| Compound | Space group | Functional | Result |
|---|---|---|---|
| Y3PtCd2 | P-3m1 | r²SCAN | cell volume (6 atoms) 144.1 Å³ |
| Cs2Tl2NiPdSe4 | Pmm2 | HSE | volume of the conventional unit cell (Z = 1) 306.0 Å³ |
| Zr2VCN2 | Cm | PET-OMat-S (machine-learned potential) | cell volume 138.8 Å³; number of formula units Z 2; volume per atom 11.57 Å³ |
| Ag2AuCl4 | P-1 | r²SCAN+rVV10 | unit-cell volume (14 atoms) 328.3 Å³ |